First-principles data

ZrTiGeSi3 [C2], (100) surface, 4.3 Å film / DFT (PBE) (remark: doubtful: it includes the strain energy of another functional's geometry) / surface energy σ: 1.39 J/m2
GeRh3Y2(01-12) slab [R-3m] / r2SCAN+rVV10 / surface energy σ: 1.82 J/m2
ordered CoGe0.5Si0.5(100) slab [P21], 13.6 Å film / MACE-MPA-0 (machine-learned potential) / surface energy σ: 1.42 J/m2
Hf4NaP5(0001) slab [P63/mmc], another cut / DFT (r2SCAN) / surface energy σ: 0.89 J/m2
HfTiO4 [P-421m], (100) surface, 7.1 Å film / DFT (PBEsol) / surface energy σ: 1.12 J/m2
TlSe-type InGaTe2 [I4/mcm], (100) surface / r2SCAN+rVV10 / surface energy σ: 0.31 J/m2
LiZnSb [F-43m], (331) surface / r2SCAN+rVV10 / surface energy σ: 0.56 J/m2
N3TiVZr(11-20) slab [P3m1], 7.6 Å film / DFT (PBE) (remark: doubtful: it includes the strain energy of another functional's geometry) / surface energy σ: 2.40 J/m2
CdSnPAs [R3m], (11-20) surface, 4.2 Å film / optB88-vdW / surface energy σ: 0.45 J/m2
Bi2Pb2Te5(0001) slab [P-3m1] / DFT (r2SCAN) / surface energy σ: 0.06 J/m2
LaIr [Fm-3m], (311) surface / DFT (PBE) / surface energy σ: 0.41 J/m2
Ti2SiGe [P-6m2], (010) surface, 5.2 Å film / DFT (PBE) (remark: doubtful: it includes the strain energy of another functional's geometry) / surface energy σ: 1.71 J/m2
CuPt-ordered In0.5Ga0.5P(11-20) slab, 4.0 Å film / MACE-MPA-0 (machine-learned potential) / surface energy σ: 0.55 J/m2
La4Sb8Sn3(100) slab [C2/m], another cut / r2SCAN+rVV10 / surface energy σ: 0.77 J/m2
Ag2LaSc(110) slab [Fm-3m] / DFT (PBE) / surface energy σ: 0.80 J/m2
BaPt3(10-17) slab [R-3m] / DFT (r2SCAN) / surface energy σ: 1.06 J/m2
Ni3CdN [Pm-3m], (100) surface, no spin / r2SCAN+rVV10 / surface energy σ: 1.77 J/m2
AlZr3(211) slab [Pm-3m] / DFT (r2SCAN) / surface energy σ: 1.94 J/m2
CuNaTe(111) slab [P4/nmm] / DFT (r2SCAN) / surface energy σ: 0.25 J/m2
cubic inverse perovskite Ca3OSi(211) slab / r2SCAN+rVV10 / surface energy σ: 1.18 J/m2
SmPtSi [I41md], (101) surface / DFT (r2SCAN) / surface energy σ: 1.48 J/m2
HfSSi(100) slab [P4/nmm], 8.8 Å film / DFT (PBEsol) / surface energy σ: 1.81 J/m2
Au2Hf4KOs3(001) slab [P4/mmm] / DFT (r2SCAN) / surface energy σ: 0.32 J/m2
ordered Cd0.5Hg0.5S(11-20) slab [R3m], 6.2 Å film / DFT (PBEsol) / surface energy σ: 0.36 J/m2